FeTcHf2 (Fm-3m) by DFT-r2SCAN -> density 13.06 g/cm³, cohesion energy 6.22 eV/atom, electronic density of states at the Fermi level N(E_F) 0.74 per eV per atom
MnGeF8 (C2/m) by r2SCAN+U -> density 3.89 g/cm³, energy above the lowest-energy combination of other phases 29 meV/atom
Ti2N2Se (Immm) by r2SCAN+rVV10 -> density 4.63 g/cm³, cohesion energy 5.99 eV/atom
1T-ZrTe2 by optB86b-vdW -> density 6.45 g/cm³, electronic density of states at the Fermi level N(E_F) 0.33 per eV per atom [lab value: density = 6.38 g/cm³]